compound	symmetry	theory	result
AlGeSe3	P-31m, #162	r2SCAN+rVV10	bulk modulus 36 GPa
chalcopyrite BeSiAs2	I-42d	evGW0 from r2SCAN	smallest direct gap from eigenvalue self-consistent GW0 2.01 eV